Computed values

La2Mg16Ag (R3m), neutral Ag vacancy, Ag-rich by r2SCAN meta-GGA -> formation enthalpy 1.35 eV
ScNiAl (P31m), neutral vacancy on the Ni sublattice (6-fold site), 27-atom supercell, elemental reference states by HSE06 hybrid DFT (remark: doubtful: it includes the strain energy of another functional's geometry) -> formation enthalpy 1.19 eV
inverse spinel Zn$_{2}$SnO$_{4}$ (Imma), neutral vacancy on the Sn sublattice, in the tin-rich limit by r2SCAN meta-GGA -> formation enthalpy 9.89 eV
HfAuAg (I4mm), neutral vacancy on the Hf sublattice, 27-atom supercell, elemental reference states by r2SCAN+rVV10 -> formation enthalpy 0.99 eV
LaIrSiP (P4/nmm), neutral Si-on-Ir antisite, 32-atom cell, from the pure elements by r2SCAN-L (remark: doubtful: it includes the strain energy of another functional's geometry) -> formation enthalpy 2.49 eV
MgCd2ZnO4 (P2/m), neutral O vacancy (next to 3 Cd, 1 Mg and 2 Zn), 32-atom cell, from the pure elements by DFT-LDA (remark: doubtful: it includes the strain energy of another functional's geometry) -> formation enthalpy 3.80 eV
Mo$_{2}$SSe$_{3}$ (Pmm2), neutral vacancy on the Mo sublattice (site 4 of 4), 48-atom supercell, elemental reference states by rVV10 (remark: doubtful) -> formation enthalpy 5.22 eV
SiSbSe$_{3}$, neutral antisite Se on the Si sublattice in a sheet, 30-atom supercell, elemental reference states by HSE06 hybrid DFT (remark: doubtful: it includes the strain energy of another functional's geometry) -> formation enthalpy 2.11 eV
MgZn$_{7}$S$_{8}$ (P3m1), neutral antisite Mg on the Zn sublattice (site 1 of 3), 32-atom supercell, elemental reference states by DFT (PBEsol) -> formation enthalpy -1.09 eV
Zr$_{3}$NbC$_{4}$ (Cmmm), neutral interstitial H, 32-atom supercell, elemental reference states by DFT (PBEsol) -> formation enthalpy 0.93 eV
CsPb$_{2}$Cl$_{5}$ (Immm), neutral vacancy on the Cl sublattice (4-fold site), 32-atom supercell, elemental reference states by r2SCAN meta-GGA -> formation enthalpy 3.51 eV
Y$_{3}$Mg$_{3}$PdGa$_{2}$ (P$\bar{6}$2m), neutral vacancy on the Pd sublattice, in the palladium-rich limit by r2SCAN meta-GGA -> formation enthalpy 2.51 eV
Hf2NbN3 (Cmcm), neutral N vacancy, N-rich by r2SCAN meta-GGA -> formation enthalpy 2.07 eV
Ti$_{5}$GaSi$_{2}$ (I4/mcm), neutral vacancy on the Si sublattice, 32-atom supercell, elemental reference states by optPBE-vdW (remark: doubtful: it includes the strain energy of another functional's geometry) -> formation enthalpy 2.91 eV
Sr$_{2}$Pd$_{3}$InGe$_{4}$ (P$\bar{4}$m2), neutral vacancy on the Sr sublattice, 30-atom supercell, elemental reference states by HSE06 hybrid DFT (remark: doubtful: it includes the strain energy of another functional's geometry) -> formation enthalpy 3.73 eV
Ca$_{3}$BeCdAs$_{2}$S$_{2}$ (R$\bar{3}$m), neutral vacancy on the S sublattice, in the sulfur-rich limit by r2SCAN+rVV10 -> formation enthalpy 5.39 eV